Simulation summary

Task: estimate the DFT (PBE) result for Ge5C3 (No. 25).
Answer: cell volume 116.4 Å³, number of formula units Z 1 and volume per atom 14.55 Å³

Q: What does DFT (PBEsol) give for Cd2MgS2Te (No. 156)?
A: The cell volume (Z = 1) is 162.2 Å³ and the volume per atom is 27.03 Å³.

Q: What does DFT (PBEsol) give for In3AlNP3 (No. 38)?
A: The cell volume (16 atoms) is 337.7 Å³ and the volume per atom is 21.10 Å³.

Q: What does DFT (PBEsol) give for Cd2Sn2S3Te (No. 99)?
A: The cell volume is 189.5 Å³, the number of formula units Z is 1 and the volume per atom is 23.69 Å³.

Q: What does r2SCAN+rVV10 give for Cs2LiRhCl6 (No. 164)?
A: The cell volume is 260.3 Å³, the number of formula units Z is 1 and the volume per atom is 26.03 Å³.

Task: estimate the PET-OMAD-S (machine-learned potential) result for Hf5MoC6 (No. 12).
Answer: cell volume (24 atoms) 283.3 Å³

Q: What does r2SCAN+rVV10 give for KPm2AgS4 (No. 63)?
A: The cell volume (Z = 4) is 798.1 Å³ and the volume per atom is 24.94 Å³.

Task: estimate the DFT (PBEsol) result for Ti2AuC MAX phase.
Answer: cell volume (Z = 2) 108.0 Å³

Q: What does DFT (PBE) give for Cd5STe4 (R3m)?
A: The cell volume (hexagonal axes) is 1021 Å³, the number of atoms in the cell is 30 and the volume per atom is 34.05 Å³.

Q: What does HSE06+D3 give for BiCuSe2 (No. 62)?
A: The cell volume is 378.4 Å³, the number of formula units Z is 4 and the volume per atom is 23.65 Å³.

Task: estimate the DFT (r2SCAN) result for Ni4GeSb (Cmcm).
Answer: cell volume (24 atoms) 313.2 Å³

Q: What does r2SCAN+rVV10 give for LiMgAl2SbTe3 (No. 8)?
A: The cell volume (16 atoms) is 487.5 Å³.

Task: estimate the DFT (PBEsol) result for CdHgSe2 (No. 8).
Answer: cell volume 455.7 Å³ and number of atoms in the cell 16

Q: What does DFT (r2SCAN) give for BaCu3NbO5 (P-1)?
A: The cell volume is 311.6 Å³, the number of formula units Z is 2 and the volume per atom is 15.58 Å³.

Task: estimate the DFT (PBEsol) result for Pb3SnNb2O9 (No. 123).
Answer: cell volume (15 atoms) 199.8 Å³

Q: What does DFT (LDA) give for Ba2SrPBi (No. 123)?
A: The cell volume is 182.0 Å³ and the number of formula units Z is 1.